DFT results

DFT-r2SCAN gives Al$_{2}$Eu$_{3}$Ge$_{4}$ [#12] an electron occupation of the 4s subshell per germanium atom of 1.3, a DOS-weighted average of E − E$_{F}$ over occupied Ge 4s states of -8.76 eV, an electron occupation of the 4p subshell per germanium atom of 2.9 and a DOS-weighted average of E − E$_{F}$ over occupied Ge 4p states of -2.80 eV.
DFT-r2SCAN gives Al$_{2}$Au$_{4}$Ba$_{3}$ [#12] an electron occupation of the 5p subshell per barium atom of 6.0, a DOS-weighted average of E − E$_{F}$ over occupied Ba 5p states of -14.00 eV, an electron occupation of the 5d subshell per gold atom of 9.7, a DOS-weighted average of E − E$_{F}$ over occupied Au 5d states of -4.78 eV, an electron occupation of the 3p subshell per aluminum atom of 2.6 and a DOS-weighted average of E − E$_{F}$ over occupied Al 3p states of -2.61 eV.
DFT-r2SCAN predicts that Ga$_{2}$In$_{4}$Sr [#65] has an electron occupation of the 4p subshell per gallium atom of 2.4 and a DOS-weighted average of E − E$_{F}$ over occupied Ga 4p states of -3.09 eV.
DFT-r2SCAN predicts that TiTaWIr [F-43m] has an electron occupation of the 5d subshell per iridium atom of 7.8 and a DOS-weighted average of E − E$_{F}$ over occupied Ir 5d states of -4.04 eV.